MACE-MPA-0 (machine-learned potential) gives RbLi2CuS2 (I4/mmm, No. 139) a unit cell volume (Z = 2) of 272.3 Å³.
OFR2 gives LaCu5 (F-43m, No. 216) a conventional cell volume of 356.5 Å³ and a number of formula units Z of 4.
PBE gives MnCuSb6Te2 (P-3m1, No. 164) a unit-cell volume (Z = 2) of 623.4 Å³ and a volume per atom of 31.17 Å³.
PET-OMAD-S+D3(BJ) (machine-learned potential) gives In2IBr (C2/m) a cell volume (16 atoms) of 573.3 Å³ and a volume per atom of 35.83 Å³.
HSE12 gives Ag2Cu3Al2 (C2/m, No. 12) a volume of the conventional unit cell (14 atoms) of 200.2 Å³.
MACE-MPA-0 (machine-learned potential) gives Zr2CoPtCu2Ga2 (P-4m2, No. 115) (remark: doubtful: it relaxed to a cell whose proportions differ from the given one's by over 8%) a unit cell volume of 122.2 Å³ and a number of formula units Z of 1.
PBEsol gives Y3Cu3AlIn2 (Amm2) a volume of the unit cell (Z = 2) of 354.3 Å³ and a volume per atom of 19.69 Å³.
PBEsol gives V2MoO6 (P-31m, No. 162) a volume of the unit cell (9 atoms) of 89.57 Å³.
r2SCAN+rVV10 predicts that BiSb2Te4 (R-3m, No. 166) has a cell volume (hexagonal axes) of 688.8 Å³ and a number of atoms in the cell of 21.
PBEsol predicts that MgHg2ZnS4 (P3m1, No. 156) has a conventional cell volume (16 atoms) of 370.2 Å³.
HSE06 predicts that AgSbSe2 (R-3m, No. 166) has a volume of the conventional unit cell (hexagonal axes, 12 atoms) of 286.4 Å³.
optB88-vdW predicts that Ta2WAl9 (Fmmm, No. 69) has a volume of the unit cell (48 atoms) of 751.7 Å³.
PBEsol gives WCu (R-3m) a unit cell volume (hexagonal axes) of 83.55 Å³ and a number of atoms in the cell of 6.
r2SCAN gives MgZrRuRh (F-43m, No. 216) a cell volume V of 256.9 Å³ and a number of formula units Z of 4.
EAM (force field) gives B2 PdTi (Pm-3m, No. 221) a unit cell volume of 33.53 Å³, a number of atoms in the cell of 2 and a volume per atom of 16.77 Å³.
r2SCAN gives orthorhombic inverse perovskite Ca3SiO (Pnma, No. 62) a unit-cell volume (20 atoms) of 415.2 Å³ and a volume per atom of 20.76 Å³.
PET-OMAD-S+D3(BJ) (machine-learned potential) gives 4H-SnS2 a unit cell volume of 126.6 Å³ and a number of formula units Z of 2.
HSE06 gives WZ AlAs a cell volume V (4 atoms) of 91.80 Å³.
LDA gives Mg2MnI6 (C2/m, No. 12) a unit cell volume of 580.9 Å³, a number of formula units Z of 2 and a volume per atom of 32.27 Å³.
SevenNet-l3i5 (machine-learned potential) predicts that BiPb2TaO6 (Pmm2) has a volume of the conventional unit cell (10 atoms) of 175.5 Å³.
HSE12 predicts that LaPtTe (P-6m2, No. 187) has a unit-cell volume (Z = 1) of 75.46 Å³ and a volume per atom of 25.15 Å³.
OFR2 predicts that MgLa2SnO6 (R-3, No. 148) has a unit-cell volume (hexagonal axes, 30 atoms) of 382.2 Å³.
PBE predicts that ScInN2 (P3m1) has a unit-cell volume of 61.18 Å³ and a number of formula units Z of 1.
PET-OMat-S (machine-learned potential) predicts that Ca8Sn3GeP8 (P1, No. 1) has a cell volume of 519.9 Å³, a number of formula units Z of 1 and a volume per atom of 26.00 Å³.